NiMnSi2 in #4 | r2SCAN | volume of the unit cell: 90.08 Å³ | number of formula units Z: 2 | volume per atom: 11.26 Å³
LaSbSiO6 in #11 | HSE06 | volume of the unit cell (18 atoms): 262.8 Å³
GaB3N2Sb2 in #6 | rev-vdW-DF2 | volume of the unit cell (Z = 1): 116.0 Å³
Na2HOCl in P21/m | r2SCAN | volume of the unit cell (10 atoms): 150.6 Å³ | volume per atom: 15.06 Å³
SnSe2 in #14 | r2SCAN+D3(BJ) | volume of the unit cell (24 atoms): 765.8 Å³
MgCd2S3 in P63mc | r2SCAN | volume of the unit cell: 294.0 Å³ | number of formula units Z: 2 | volume per atom: 24.50 Å³
GeSc2Se2Te2 in #25 | SevenNet-0 (machine-learned potential) | volume of the unit cell: 375.8 Å³ | number of formula units Z: 2
TaScMg in #107 | LDA | volume of the unit cell (6 atoms): 117.4 Å³
InAl5Pt4 in #8 | r2SCAN | volume of the unit cell: 332.6 Å³ | number of formula units Z: 2
fcc Ti | PBEsol | volume of the unit cell (4 atoms): 66.72 Å³
InSc2N3 in P3m1 | PBEsol | volume of the unit cell: 87.80 Å³ | number of atoms in the cell: 6 | volume per atom: 14.63 Å³
Hf4BN3 in #221 | PET-OMAD-S (machine-learned potential) | volume of the unit cell: 95.22 Å³ | number of atoms in the cell: 8